Computed values

When Zn₂Mg₂S₃Te (space group R3m, No. 160) ((0001) plane strained biaxially by -0.75%) is calculated with HSE06, the ε_⊥ (normal to the (0001) plane) is 0.469 %.
When Ag₄BaSe₃ (space group Cmcm, No. 63) is calculated with r2SCAN, the convex hull distance ΔE_hull is 13 meV per atom, the cohesive energy of the solid is 3.34 eV per atom and the crystallographic density D_x is 6.90 g/cc.
When Nb2TcSe (space group P4/nmm) is calculated with r2SCAN, the energy above the lowest-energy combination of other phases is 201 meV per atom.
We ran r2SCAN+rVV10 on GaSiAs (space group Imm2, No. 44) and found that its volume is 22 Å^3/atom.